MnCrVTi (P4mm, no. 99); r2SCAN; Mn-site V<sub>zz</sub>: -1.50 ×10²¹ V/m²; EFG asymmetry (Mn): 0.00; Mn quadrupolar coupling magnitude: 12.0 MHz; highest pure quadrupole resonance frequency of manganese: 3.60 MHz
SiTeO<sub>5</sub> (P-3c1, no. 165); r2SCAN+rVV10; theoretical minimum direct band gap: 3.04 eV
o-MnHoO<sub>3</sub>, at 600 K; r2SCAN+U; median MFP of heat-carrying phonons: 12 nm; median phonon group velocity (heat-carrying modes): 2.7 km s⁻¹; median lifetime of heat-carrying phonons: 3.9 ps
AlGa<sub>2</sub>Ta (I-4m2, no. 119); r2SCAN+rVV10; total magnetic moment per atom: 0.0 μ_B/atom
Fe<sub>3</sub>V<sub>3</sub>Ta<sub>6</sub>C<sub>2</sub> (Imm2, no. 44); r2SCAN; minimum Ta–C interatomic distance: 2.16 angstrom; minimum V–Fe interatomic distance: 2.42 angstrom; closest Fe–Fe contact distance: 2.47 angstrom
K3Cd2OsO6 (C2/m); r2SCAN; cell volume per atom: 14 Å^3/atom
Al<sub>2</sub>Ag<sub>10</sub>Sr (Fmmm, no. 69); r2SCAN; bandwidth of hyperbolic dispersion: 0.00 eV; average imaginary part of the interband relative permittivity (800–2500 nm): 54
Sc2RuCu (P4/mmm); r2SCAN; minimum Sc–Cu interatomic distance: 2.78 angstrom; minimum Sc–Ru interatomic distance: 2.78 angstrom
Mn<sub>2</sub>Ge (P6<sub>3</sub>/mmc, no. 194), Ge 3d photoelectron line, reference: germanium, in space group 227; r2SCAN; binding energy E<sub>B</sub> (E<sub>F</sub> = 0): 28.90 eV; ΔBE: -0.46 eV; core-level binding energy shift due to initial-state effects: -0.10 eV; relaxation contribution to the binding energy shift: -0.36 eV
RuCuF<sub>6</sub> (P-1, no. 2); PBEsol+U (remark: without LO-TO splitting); highest optical phonon frequency at Γ: 627 cm^-1
AgGdSrS<sub>3</sub> (C2/m, no. 12); r2SCAN; Gd-site V<sub>zz</sub>: 1.72 ×10²¹ V/m²; EFG asymmetry (Gd): 0.82; Gd quadrupolar coupling magnitude: 52.7 MHz; highest pure quadrupole resonance frequency of gadolinium: 29.1 MHz
Pu<sub>2</sub>Ac<sub>2</sub>O<sub>7</sub> (Fd-3m, no. 227); r2SCAN+U; opposite-spin valence band edge below the VBM: 1.51 eV; opposite-spin conduction band edge above the CBM: 1.16 eV
HgYTlS<sub>3</sub> (Cmcm, no. 63); r2SCAN+SOC; magnitude of the valence-band spin splitting: 0.00 meV; linear spin-splitting coefficient for holes: 0.00 eV Å; conduction-band spin splitting: 0.00 meV; spin-splitting coefficient α<sub>CB</sub>: 0.00 eV Å
NiCuLi<sub>2</sub>F<sub>6</sub> (P2<sub>1</sub>/c, no. 14); r2SCAN+U shifted to the HSE06 gap; refractive index at 589 nm at 52° to the c axis: 1.47; refractive index for 589 nm light polarised parallel to the b-axis: 1.52; refractive index n at 21° from [100] (λ = 589 nm): 1.52
TiSrF<sub>5</sub> (C2/c, no. 15); r2SCAN; total magnetic moment per atom: 0.1 μ_B/atom
wurtzite-stannite CdCu<sub>2</sub>GeS<sub>4</sub> (Pmn2<sub>1</sub>, no. 31); vdW-DF3-opt2; ΔE<sub>f</sub>: -0.4 eV atom⁻¹
Mn4Co5Ga (P4/mmm); r2SCAN; minimum Co–Ga interatomic distance: 2.47 angstrom; minimum Mn–Co interatomic distance: 2.47 angstrom
CsCl-type TcV; r2SCAN; mean atoms-in-molecules (AIM) basin volume for V: 9.6 Å³; mean atoms-in-molecules (AIM) basin volume for Tc: 17.6 Å³
SnCa<sub>6</sub>O<sub>8</sub> (Fm-3m, no. 225), self-localized hole; r2SCAN; polaron self-trapping energy: 0.58 eV; level energy relative to the VBM (E − E<sub>VBM</sub>): 1.72 eV; strain energy of the distorted lattice: 1.14 eV
Y<sub>5</sub>La<sub>3</sub>O<sub>12</sub> (P1, no. 1); r2SCAN; elastic modulus c<sub>45</sub>: 8.5 GPa; elastic modulus c<sub>46</sub>: 0.2 GPa; elastic modulus c<sub>56</sub>: 0.2 GPa
Zn<sub>2</sub>Ba<sub>2</sub>Sb<sub>2</sub>O (P6<sub>3</sub>/mmc, no. 194); r2SCAN+SOC (remark: The undoped crystal's own electrons and holes change the coefficient by 10 μV/K or more up to 10¹⁹ per cm³ at 900 K, and the second set's often at heavier doping and lower temperature too. Those values hang on the gap, and on giving electrons and holes the same relaxation time. r2SCAN usually makes a gap too narrow. HSE06 gives these bands a gap of 0.85 eV); intrinsic Seebeck coefficient at 600 K: -62 μV/K; intrinsic Seebeck coefficient at 900 K: -104 μV/K
AgPd<sub>6</sub>Sb (P4/mmm, no. 123); r2SCAN; compression modulus: 161 GPa
InPtTi<sub>2</sub> (P4/mmm, no. 123); r2SCAN; theoretical electronic band gap E<sub>g</sub> with SOC included: 0.00 eV
Ga<sub>4</sub>Pd<sub>6</sub>Y (P-6m2, no. 187), substitutional zinc impurity at the gallium site (9-fold site), 1 in 12; r2SCAN; substitution energy E<sub>sub</sub>: 0.6 eV